First-principles data

Formula; Space group; Case; Functional; ε(+/0) − Ev [eV]; Ec − ε(+/0) [eV]
Hf2RhIrAs2; Pm; Ir vacancy, site 1b at 0.69 0.5 0.56; r2SCAN with HSE06 band edges; 0.56; 0.00